First-principles data

TiCaO3 (R-3) was studied in PET-OMAD-S (machine-learned potential), where its cell volume V (hexagonal axes) equals 357.4 Å³ and its number of formula units Z equals 6.

Al3Ga2InN6 (P31m) was studied in PBE+D3, where its unit cell volume (12 atoms) equals 139.7 Å³.

Within PET-OMAD-S (machine-learned potential), Hf2RuN3 (Immm) is found to have a unit-cell volume of 130.0 Å³ and a number of formula units Z of 2.

Li12MnO7 (R-3m) was studied in r2SCAN+U, where its unit cell volume (hexagonal axes, Z = 3) equals 495.0 Å³.

Within r2SCAN+rVV10, Cu2S (Pn-3m) is found to have a unit cell volume of 116.6 Å³ and a number of formula units Z of 2.

Within PBE, AlInSe3 (P63/mmc) is found to have a unit-cell volume of 250.2 Å³ and a number of formula units Z of 2.

Within PBEsol, wurtzite Si0.5Ge0.5 (P63mc) is found to have a unit cell volume (4 atoms) of 84.82 Å³.

Within PBE, TiBaN2 (P-6m2) is found to have a conventional cell volume of 74.37 Å³ and a number of formula units Z of 1.

Ga3YSr (Cmcm) was studied in r2SCAN, where its volume of the unit cell (20 atoms) equals 493.8 Å³.

Within r2SCAN, TlMgO6Br (P312) is found to have a conventional cell volume (Z = 1) of 103.9 Å³.

Ga3InAs2Sb2 (Amm2) was studied in r2SCAN, where its cell volume V equals 436.0 Å³ and its number of formula units Z equals 2.

Within LDA, Ga3PtFe2U3 (P-6) (remark: doubtful) is found to have a unit cell volume of 145.1 Å³ and a number of atoms in the cell of 9.